Task: estimate the DFT-HSE06 result for Ca2RhN2 (space group I4/mmm).
Answer: largest unsigned sphere-projected magnetic moment among rhodium sites 0.56 μ_B

Q: What does the study of a defect (r2SCAN, against HSE06's band edges, with one trapped carrier's self-interaction removed) give for N incorporated on the Se sublattice in Mg$_{4}$Cd$_{3}$Se$_{2}$S$_{5}$ (space group I-4m2)?
A: The energy of formation of the defect with the Fermi energy at the gap centre, in the growth limit that favours it is 2.72 eV.

Task: estimate the PET-MAD-S 1.6 (machine-learned potential) result for RbNaIn2Si2 (space group P4mm).
Answer: average volume per atom 28.6 Å3/atom

Task: estimate the DFT-r2SCAN result for LaPaS$_{3}$ (space group Pnma).
Answer: lanthanum 5d density of states at the Fermi energy per eV per lanthanum atom 0.021, lanthanum 4f density of states at the Fermi energy per eV per lanthanum atom 0.010, protactinium 6d density of states at the Fermi energy per eV per protactinium atom 0.028, protactinium 5f density of states at the Fermi energy per eV per protactinium atom 0.54 and sulfur 3p density of states at the Fermi energy per eV per sulfur atom 0.006

Task: estimate the DFT-r2SCAN result for Ca2AlSi3 (space group Imm2).
Answer: K$_{0}$ 60 GPa

Q: What does DFT-r2SCAN give for lead hexafluorozirconate (space group Cmme)?
A: The band gap E$_{g}$ neglecting spin-orbit coupling (r2SCAN) is 5.62 eV.

Q: What does DFT-r2SCAN give for Sr3Ga2N4 (space group Pnna)?
A: The lattice vibrational free energy at 50 K is 52 meV atom⁻¹, the lattice vibrational free energy at 100 K is 50 meV atom⁻¹, the lattice vibrational free energy at 200 K is 37 meV atom⁻¹, the lattice vibrational free energy at 298 K is 15 meV atom⁻¹, the lattice vibrational free energy at 600 K is -91 meV atom⁻¹ and the lattice vibrational free energy at 1000 K is -288 meV atom⁻¹.

Task: estimate the DFT-r2SCAN result for YCu2AlSi (space group I4mm).
Answer: wavelength at the reflectance minimum 480 nm and dip reflectivity R$_{dip}$ 40 %

Task: estimate the DFT-PBEsol result for Nb$_{2}$MoGe$_{2}$ (space group P4/mbm).
Answer: logarithmic average phonon frequency ω$_{log}$ 15.5 meV, London magnetic penetration depth of the defect-free crystal 63 nm, ξ$_{0}$ (clean limit) 84 nm, superconducting gap variation over the Fermi surface 28 % and λ$_{ep}$⟨(ħω)²⟩ 229 meV²

Task: estimate the r2SCAN with HSE06 band edges result for a vacant Sr site in Aurivillius-phase strontium bismuth niobate (space group Cmc2$_{1}$) (under the most favorable growth conditions for the defect) (remark: further charges may be stable).
Answer: defect formation enthalpy with the Fermi energy at midgap 1.35 eV

Q: What does DFT-r2SCAN give for a dilute Cu solute in Sc3HfZrCN4 (space group R3m)?
A: The copper heat of solution is 3.02 eV, the ΔH$_{sol}$(Cu) at saturation is 3.02 eV, the Cu solute misfit volume ΔV is 0.9 Å³ and the enthalpy of solution at saturation relative to that from the pure element is 0.00 eV.

Q: What does DFT (LDA) give for carbon disulfide (space group Cmce) (at a pressure of 3 GPa) (remark: doubtful)?
A: The CBM effective mass is 1.00 mₑ.